Simulation summary

| formula | space group | method | result |
|---|---|---|---|
| Ge2N2O | Cmc21 | MACE-MPA-0+D3(BJ) (machine-learned potential) | unit cell volume 275.5 Å³; number of atoms in the cell 20 |
| Cd3HgTe4 | P-43m | DFT-PBEsol | unit cell volume (8 atoms) 273.9 Å³; volume per atom 34.23 Å³ |
| GeTiO4 | Cmmm | DFT-PBE | unit cell volume 123.2 Å³; number of formula units Z 2 |
| ThRu4As10P2 | Pmmm | DFT-r2SCAN | unit cell volume 605.2 Å³; number of atoms in the cell 34 |
| HfTaC2 | P4/mmm | DFT-r2SCAN | unit cell volume (Z = 1) 46.84 Å³ |
| LiIn2N2 | R-3m | r2SCAN+rVV10 | unit cell volume (hexagonal axes, Z = 3) 225.3 Å³ |
| Sb2(AsO4)(PO4) | P21/m | DFT-r2SCAN | unit cell volume (24 atoms) 350.4 Å³ |
| In2GaSb3 | I-4m2 | DFT-PBE | unit cell volume 411.7 Å³; number of atoms in the cell 12; volume per atom 34.31 Å³ |
| InAl4P3As2 | Imm2 | DFT (LDA) | unit cell volume 436.2 Å³; number of formula units Z 2 |
| Cu4In | I4/m | DFT-r2SCAN | unit cell volume 133.6 Å³; number of atoms in the cell 10 |
| Ag2ScRuO5 | C2/m | DFT-r2SCAN | unit cell volume 1464 Å³; number of atoms in the cell 108; volume per atom 13.56 Å³ |
| V2AlC MAX phase | P63/mmc | r2SCAN+rVV10 | unit cell volume (Z = 2) 94.08 Å³ |
| RhPtAl2 | Cmmm | r2SCAN+SOC | unit cell volume 110.4 Å³; number of atoms in the cell 8 |
| CaSiB | Immm | DFT-r2SCAN | unit cell volume (12 atoms) 193.3 Å³; volume per atom 16.11 Å³ |
| CmPoCl | Pnma | r2SCAN+rVV10 | unit cell volume 330.4 Å³; number of atoms in the cell 12 |
| BaPdInZn2 | I4mm | r2SCAN+SOC | unit cell volume 235.4 Å³; number of formula units Z 2; volume per atom 23.54 Å³ |
| Mn4Co8GeSi3 | R-3m | DFT-r2SCAN | unit cell volume (hexagonal axes) 529.4 Å³; number of formula units Z 3 |
| vysotskite (PdS) | - | DFT-PBEsol | unit cell volume (16 atoms) 269.7 Å³ |
| Li3NiCoMnO6 | C2 | r2SCAN+U | unit cell volume 201.1 Å³; number of atoms in the cell 24 |
| TaPd | Pmma | DFT-PBEsol | unit cell volume 63.25 Å³; number of atoms in the cell 4 |
| BaYAgSe3 | Cmcm | r2SCAN+rVV10 | unit cell volume (24 atoms) 640.3 Å³ |
| In5PAs2Sb2 | R3m | DFT-PBEsol | unit cell volume (hexagonal axes) 903.3 Å³; number of atoms in the cell 30 |
| CdMg2S3 | P3m1 | DFT (LDA) | unit cell volume 138.6 Å³; number of atoms in the cell 6; volume per atom 23.10 Å³ |
| pyrochlore Y2Ti2O7 | Fd-3m | HSEsol | unit cell volume 997.9 Å³; number of formula units Z 8 |
| BaCuScSe3 | Cmcm | vdW-DF3-opt2 | unit cell volume (Z = 4) 566.2 Å³; volume per atom 23.59 Å³ |
| Li2TiN2 | P-3m1 | DFT-r2SCAN | unit cell volume 43.70 Å³; number of formula units Z 1 |
| NiAl2 | Fm-3m | DFT-r2SCAN | unit cell volume (Z = 4) 179.3 Å³ |
| Pd4S | P-421c | DFT-r2SCAN | unit cell volume 149.0 Å³; number of atoms in the cell 10 |
| Li2Ni4O5 | P63mc | r2SCAN+U+rVV10 | unit cell volume (22 atoms) 191.8 Å³; volume per atom 8.720 Å³ |
| Hf2SiGe | Pmmm | vdW-DF-cx | unit cell volume 71.49 Å³; number of atoms in the cell 4 |
| Sr2AgZn | Amm2 | MACE-MPA-0 (machine-learned potential) | unit cell volume 256.2 Å³; number of atoms in the cell 8 |
| KIBr2 | R-3m | HSEsol | unit cell volume (hexagonal axes, Z = 3) 424.5 Å³ |